Computed values

1. tetragonal Al6CaPd in No. 123, (001) biaxial strain, ε = -2.4%: HSE lowest optical phonon at the zone centre (negative if imaginary) 110.1 cm⁻¹
2. cubic CaO3Ti in No. 221: PET-MAD-S 1.6 (machine-learned potential) lowest optical phonon at the zone centre (negative if imaginary) -127.3 cm⁻¹